Crystal & Symmetry & Theory & Computed non-polar reference's band gap [eV] \\
\hline
Al2TiO5 & Cmc21 & DFT (r2SCAN) & 2.52 \\